First-principles data

r2SCAN+rVV10 gives sodium thallium tantalum selenide (Na3Tl2TaSe6) (C2/m) a distance to the convex hull of 23 meV per atom, an energy of cohesion of 3.60 eV per atom, an electronic density of states at the Fermi level N(E_F) of 0.13 per eV per atom, a Sommerfeld parameter γ from the bare DOS at E_F of 3.6 mJ/(mol K²), a crystal density of 6.38 g cm⁻³ and a SOC-corrected formation energy of -0.860 eV per atom.
r2SCAN meta-GGA gives strontium rhodium iridium oxide (Sr2RhIrO6) (C2/m) a distance to the convex hull of 26 meV per atom, an energy of cohesion of 5.15 eV per atom, an electronic density of states at the Fermi level N(E_F) of 0.09 per eV per atom, a Sommerfeld parameter γ from the bare DOS at E_F of 2.2 mJ/(mol K²) and a crystal density of 7.67 g cm⁻³.
r2SCAN meta-GGA predicts that the Hf-Co-Sn compound HfCoSn (P-62m) has a distance to the convex hull of 13 meV per atom, an energy of cohesion of 5.16 eV per atom, an electronic density of states at the Fermi level N(E_F) of 0.21 per eV per atom, a Sommerfeld parameter γ from the bare DOS at E_F of 1.47 mJ/(mol K²), a crystal density of 11.44 g cm⁻³ and a SOC-corrected formation energy of -0.379 eV per atom.
r2SCAN meta-GGA predicts that lanthanum rhodium silicide (LaRh2Si2) (I4/mmm) has a distance to the convex hull of 0.0 meV per atom, an energy of cohesion of 5.96 eV per atom, an electronic density of states at the Fermi level N(E_F) of 0.50 per eV per atom, a Sommerfeld parameter γ from the bare DOS at E_F of 5.85 mJ/(mol K²) and a crystal density of 7.55 g cm⁻³.